Simulation summary

monoclinic Ga3AlPN3 (Pm)
functional: GGA-PBEsol
empirical Vickers hardness estimate: 12.44 GPa
longitudinal sound velocity vl (polycrystalline): 7.248 km s⁻¹
aggregate shear-wave velocity VS: 4.088 km s⁻¹
Debye temperature ΘD from the average sound velocity: 575.5 K